Computed values

At the Boltzmann transport at a constant relaxation time (r²SCAN's bands fitted to HSE06's, with spin-orbit coupling) level, NiMg2O4 (space group Imma, no. 74) (temperature: 600, bands: hse06, doping: 21) shows a Seebeck coefficient at 600 K and an electron concentration of 10²¹ cm⁻³ in the constant relaxation time approximation of -144 μV K⁻¹, a conductivity effective mass m*c at 600 K for an electron concentration of 10²¹ cm⁻³ of 1.31 m_0, a Nv*K* (n-type, n = 10²¹ cm⁻³, T = 600 K) of 3.3, a doping-optimized n-type power factor at 600 K for a 10 fs scattering time of 44.5 μW/(cm K²), an n-type PF_max (best axis, 600 K, τ = 10 fs) of 68.7 μW/(cm K²) and an n-type power factor anisotropy at 600 K (best-axis peak over worst-axis value at the same doping) of 6.0.